Calculated properties

formula  symmetry  method  remark  result
Ni3CdInS2  R-3m, #166  r2SCAN meta-GGA  -  cell volume V (hexagonal axes, Z = 3) 338.1 Å³; volume per atom 16.10 Å³
RbBrF  I4/mmm, #139  HISS  -  unit cell volume (Z = 4) 324.1 Å³
Co2Ga2Ge  P-3m1, #164  r2SCAN meta-GGA  -  cell volume V 66.41 Å³; number of formula units Z 1
Cd3Hg2S4Te  Imm2, #44  N12  -  unit cell volume 538.7 Å³; number of formula units Z 2; volume per atom 26.93 Å³
Fe2CoPt2Ir3  Pmm2, #25  CHGNet 0.3.0 (machine-learned potential)  -  unit cell volume 108.7 Å³; number of atoms in the cell 8
YScN2  P4/mmm  DFT (PBE)  -  unit cell volume (Z = 1) 52.92 Å³
Ca2ZrSnO6  I4/m, #87  rigid-ion Morse (force field)  -  cell volume V 258.9 Å³; number of atoms in the cell 20
La2SnS  P63/mmc, #194  r²SCAN+rVV10  -  cell volume V 238.7 Å³; number of formula units Z 2
ZrNbAl  Cmmm, #65  r2SCAN meta-GGA  -  unit-cell volume (Z = 20) 1119 Å³; volume per atom 18.65 Å³
ScAlN2  R-3m  rev-vdW-DF2  -  cell volume V (hexagonal axes, 12 atoms) 118.8 Å³
Ca2Si3O8  C2/m, #12  HSE06 hybrid DFT  -  cell volume V 270.0 Å³; number of formula units Z 2; volume per atom 10.39 Å³
NiPdSb2  P-3m1, #164  DFT (PBEsol)  -  unit-cell volume (4 atoms) 73.84 Å³
PdPtTe  C2/m, #12  r²SCAN+rVV10  -  cell volume V 255.5 Å³; number of formula units Z 4
Ta2VCo  Immm, #71  r2SCAN meta-GGA  doubtful  conventional cell volume 119.6 Å³; number of atoms in the cell 8
NaCaAs  Pnma, #62  r2SCAN meta-GGA  -  volume of the conventional unit cell (Z = 4) 292.8 Å³; volume per atom 24.40 Å³
VCrAs2  Pmc21, #26  HSE06 hybrid DFT  -  cell volume V 113.2 Å³; number of formula units Z 2; volume per atom 14.15 Å³